First-principles data

Formula; Symmetry; Theory; Result
K9InSe7; P21/c; r2SCAN+rVV10; "unit-cell volume (68 atoms) 2202 Å³; volume per atom 32.38 Å³"
rock-salt HfN; Fm-3m; PET-OMAD-S (machine-learned potential); cell volume V (8 atoms) 90.94 Å³
AsTeBr; P63mc; r2SCAN+D3(BJ); "unit cell volume 172.1 Å³; number of atoms in the cell 6"
Sr2Cu2ZnO2S2; I4/mmm; MACE-MPA-0 (machine-learned potential); volume of the conventional unit cell (Z = 2) 294.4 Å³